Calculated properties

* orthorhombic MgNiPdO4 (No. 74): HSE06 calculated least direct gap 1.43 eV